Simulation summary

HgZnTe$_{2}$ (P-4m2, #115)
functional: r²SCAN+rVV10
rms atomic displacement of mercury per Cartesian direction at 0 K: 0.046 Å
rms atomic displacement of zinc per Cartesian direction at 0 K: 0.052 Å
rms atomic displacement of tellurium per Cartesian direction at 0 K: 0.041 Å

LiAl$_{5}$S$_{4}$Se$_{4}$ (P-42m, #111)
functional: hybrid DFT (HSE06)
ΔH$_{f}$: -1.13 eV atom⁻¹

InGa4AlN6 (P3m1)
functional: PET-OMAD-S (machine-learned potential)
remark: without LO-TO splitting
ω$_{max}$(Γ): 746 1/cm

FeNb$_{2}$TeS$_{5}$ (Cm, #8)
functional: PBEsol+DMFT
maximum long-time d-shell magnetic moment in the paramagnetic phase: 2.152 Bohr magnetons
maximum instantaneous local moment of a d shell: 2.433 Bohr magnetons